DFT results

Formula, Space group, Case, Method, Average isomer shift relative to the SmPd₃ source [mm/s]
Gd₃ONSe₂, No. 12, Mössbauer signal from 155Gd nuclei, r2SCAN, 0.50